formula & symmetry & theory & result \\
\hline
GaHf$_2$Te$_4$ & C2/m & r2SCAN+rVV10 & interband ε2 (0.5 eV) 3.1; interband ε2 (0.75 eV) 2.9; interband ε2 (1 eV) 1.8; interband ε2 (1.25 eV) 7.7; interband ε2 (1.5 eV) 13; interband ε2 (2 eV) 9.0 \\
Sr2IrSn2 & C2/m & r²SCAN & interband ε2 (3 eV) 7.7; interband ε2 (5 eV) 5.4 \\
IrPtGa$_2$ & P4/mmm & r²SCAN & interband ε2 (3 eV) 14; interband ε2 (5 eV) 7.5 \\
LaYMgIn & F-43m & r²SCAN & interband ε2 (0.5 eV) 8.6; interband ε2 (0.75 eV) 43; interband ε2 (1 eV) 31; interband ε2 (1.25 eV) 32; interband ε2 (1.5 eV) 27; interband ε2 (2 eV) 26 \\
Mn$_2$CrGa & P4/mmm & r²SCAN & interband ε2 (3 eV) 15; interband ε2 (5 eV) 8.7 \\
LaIr4Si2 & P42/mnm & r²SCAN & interband ε2 (3 eV) 16; interband ε2 (5 eV) 8.6 \\
Ba$_4$RhO$_6$ & I4/mmm & r²SCAN & interband ε2 (3 eV) 1.8; interband ε2 (5 eV) 3.9 \\
CaMg$_3$Zn$_3$ & P6$_3$/m & r²SCAN & interband ε2 (3 eV) 6.8; interband ε2 (5 eV) 2.2 \\
Sc$_3$Ag$_2$In & P4/mmm & r²SCAN & interband ε2 (0.5 eV) 47; interband ε2 (0.75 eV) 17; interband ε2 (1 eV) 20; interband ε2 (1.25 eV) 20; interband ε2 (1.5 eV) 17; interband ε2 (2 eV) 13 \\